Computed values

We ran r2SCAN meta-GGA on Heusler ScPd2Al [Fm-3m] and found that its volume is 16 Å³ per atom.

We ran r2SCAN, from the optical spectrum on BaGe2 [P-3m1] and found that its plasma energy of the free electrons is 1.62 eV.